First-principles data

Compound; Space group; Functional; Remark; Result
Pb4SnTe5; C2/m; GFN1-xTB (tight binding); -; lowest zone-center optical phonon frequency (negative if imaginary) 46.65 cm-1
Cr3 Mn3 O8; C2/m; r2SCAN+U; -; "Mn root mean square displacement (1D RMSD) at 298 K 0.070 Å; Cr root mean square displacement (1D RMSD) at 298 K 0.060 Å; O root mean square displacement (1D RMSD) at 298 K 0.072 Å"
Ir3Mo on amorphous SiO2; -; r2SCAN with HSE06 band edges; "a learned potential made the glass; doubtful"; Φ_Bp 4.53 eV
orthorhombic SiS2(010)/trigonal MgAl2C2(0001); -; r2SCAN+rVV10; -; "interfacial work of separation 0.232 J m⁻²; minimum interfacial distance 3.02 Å; interface dipole Δ -0.264 eV"